Simulation summary

[r2SCAN shifted to the HSE06 gap] Rh₂CoRb₂S₄ (Fmmm): computed absorption onset relative to the band gap = 0.32 eV, lowest photon energy with direct absorption coefficient α_dir ≥ 10 μm⁻¹ = 1.59 eV, linear absorption coefficient (direct transitions, 589 nm) = 21 per μm, ideal solar conversion efficiency of a 0.5 micron thick PV cell without phonon-assisted absorption = 24.8 %